Computed values

crystal, symmetry, theory, remark, result
Rh2O3(II)-type ferric oxide, -, r2SCAN meta-GGA, -, cell volume V 200.0 Å³; number of formula units Z 4
Mn5O8, R-3m, r2SCAN+U, -, "cell volume V (hexagonal axes, Z = 3) 426.7 Å³; volume per atom 10.94 Å³"
RbKLu2S4, C2/m, DFT (PBE), -, cell volume V 414.2 Å³; number of formula units Z 2
RbNaP3, Fmmm, r2SCAN meta-GGA, -, cell volume V (Z = 8) 1088 Å³; volume per atom 27.20 Å³
rhodium monoboride, P6_3/mmc, r2SCAN meta-GGA, -, cell volume V 40.48 Å³; number of atoms in the cell 4
Hf4GaPbAs6, I-42m, r2SCAN meta-GGA, -, cell volume V (24 atoms) 472.6 Å³
barium aluminate, C2, rigid-ion Morse (force field), doubtful, cell volume V 413.5 Å³; number of atoms in the cell 28
zinc-blende beryllium selenide, F-43m, DFT-LDA, -, cell volume V 131.7 Å³; number of atoms in the cell 8
YPtP, P-6m2, WC, -, cell volume V (Z = 1) 56.15 Å³
MgScAu2, Fm-3m, r2SCAN meta-GGA, -, cell volume V (Z = 4) 293.8 Å³; volume per atom 18.36 Å³
Si2GeO6, C222, rigid-ion Morse (force field), -, cell volume V (Z = 2) 268.0 Å³
Sr2Bi2O5, Pnma, r2SCAN+D3, -, cell volume V 669.2 Å³; number of atoms in the cell 36
lithium tantalate, P-1, DFT (PBEsol), -, cell volume V 122.5 Å³; number of atoms in the cell 10; volume per atom 12.25 Å³
MoAg, R-3m, EAM (force field), -, "cell volume V (hexagonal axes, 6 atoms) 104.4 Å³"
MgFe3Ge2O8, C2/m, PBE+U, -, cell volume V (28 atoms) 332.4 Å³
CsNaMn2As2, P4/nmm, r2SCAN+rVV10, -, cell volume V 290.4 Å³; number of formula units Z 2; volume per atom 24.20 Å³